In3Au2CuMg3 (P-62m, No. 189)
functional: r²SCAN
net magnetic moment: 0.00 μB per formula unit

LiMg4Sn2B6 (P-3m1)
functional: r2SCAN+rVV10
total magnetic moment: 0.00 μB per formula unit

Ni2SrP4 (Fddd, No. 70)
functional: r²SCAN
magnetic moment: 0.00 μB per formula unit

MoLi2O4 (R-3, No. 148)
functional: r²SCAN
total magnetic moment per formula unit: 0.00 μB

CuAu-I AlGaAs2
functional: r²SCAN
net moment: 0.00 μB/formula unit

USSe (Pnma, No. 62)
functional: GGA-PBEsol
magnetic moment: 1.98 μB per formula unit

Y2TeSe (P63/mmc, No. 194)
functional: r2SCAN+rVV10
net moment per formula unit: 0.00 μB

AgRa3O4 (Pmmm, No. 47)
functional: r²SCAN
total spin moment per formula unit: 0.00 μB

B2 CoFe (Pm-3m)
functional: GGA-PBEsol
net moment: 4.42 μB/formula unit

NiPd4Fe3 (I4/mmm, No. 139)
functional: GGA-PBEsol
remark: another spin order may be lower
magnetic moment per formula unit: 10.96 μB

InCd2LiS4 (Cm, No. 8)
functional: HSE
total moment μ_tot: 0.00 μB per formula unit

FeMn2Ge (P4/mmm, No. 123)
functional: PBEsol+SOC
remark: other calculations of this phase find no net moment
magnetic moment: 5.80 μB per formula unit

K2B3C2N (C2, No. 5)
functional: r2SCAN+rVV10
magnetic moment: 0.00 μB per formula unit

InCoY3S7 (P63, No. 173)
functional: HLE16
remark: another spin order may be lower
magnetic moment: 3.0 μB/formula unit

GaRh3Pu2 (R-3m, No. 166)
functional: r²SCAN
magnetic moment: 10.15 μB/formula unit

AlBO3 (P6322, No. 182)
functional: r²SCAN
net magnetic moment: 0.00 μB per formula unit

tetrataenite (FeNi)
functional: WC
magnetic moment per formula unit: 3.12 μB

AgCuF3 (P4/mmm)
functional: r2SCAN+U
total spin moment per formula unit: 0.00 μB

Mn2K3P2F (Imm2, No. 44)
functional: r²SCAN
net magnetic moment: 0.00 μB/formula unit

NiTa3 (Pm-3n, No. 223)
functional: GGA-PBE
magnetic moment per formula unit: 0.00 μB

TaHgSe2 (P-6m2, No. 187)
functional: r2SCAN+rVV10
remark: the magnetic order is undecided
total spin moment per formula unit: 0.75 μB

Ge2Sb2Se5 (P21/m)
functional: r2SCAN+rVV10
magnetic moment per formula unit: 0.00 μB

B33 NiTi
functional: r²SCAN
total spin moment: 0.00 μB per formula unit

double perovskite InBiCs2Br6
functional: r2SCAN+rVV10
net moment: 0.00 μB/formula unit